When monoclinic C12H14N6O (Cc, #9) is calculated with r²SCAN+rVV10, the electron effective mass mn* (density of states) is 7.2 m0, the Nc at 300 K is 4.8e+20 per cm³, the ΔE to next CB is 0.00 eV, the hole effective mass is 13 m0, the DOS effective mass m*_DOS (holes) is 12 m0 and the effective density of states for holes at T = 300 K is 1e+21 per cm³. When rhombohedral LaFCl2 (R3m, #160) (under 2 GPa) is calculated with mTASK, the theoretical band gap is 5.88 eV. When cubic Mg6Pd7Al16 (Fm-3m, #225) is calculated with r²SCAN, the perceptual lightness L* is 83, the color coordinate a* is 2, the CIE 1976 b* coordinate is 4 and the chroma in the CIE L*a*b* colour space is 4. We ran phonons alone in r²SCAN, at 300 K on hexagonal MoNiP2 (P63/mmc, #194) (spin-orbit: if heavy) and found that its phonon-limited electrical resistivity at 300 K (r2SCAN, including any spin-orbit correction) is 21.77 micro-ohm cm and its r2SCAN electron mean free path at 300 K, including any spin-orbit correction is 11.7 nm. When monoclinic Ti6As2O (C2/m, #12) is calculated with r²SCAN, the per-atom electron population of the occupied Ti(3d) states is 2.9, the mean energy of the filled titanium 3d states measured from the Fermi level is -1.68 eV, the per-atom electron population of the occupied As(4s) states is 1.5, the mean energy of the filled arsenic 4s states measured from the Fermi level is -12.29 eV, the per-atom electron population of the occupied As(4p) states is 3.8 and the mean energy of the filled arsenic 4p states measured from the Fermi level is -4.40 eV. When MoPd4 (I4/m) (+3% biaxial strain in the (001) plane) is calculated with MACE-MPA-0 (machine-learned potential), the V/N is 15.6 Å³/atom. We ran r²SCAN on tetragonal TiFeRhPt (I-4m2, #119) and found that its V/N is 14.2 Å³/atom. We ran r²SCAN shifted to the HSE06 gap on KScCl2F2 (P4/mmm) and found that its refractive index in the long-wavelength limit is 1.58, its high-frequency dielectric constant is 2.50, its real part of the complex refractive index at 589 nm is 1.60, its birefringence Δn at long wavelengths is 0.115, its birefringence (λ = 589 nm) is 0.128 and its Abbe value is 46.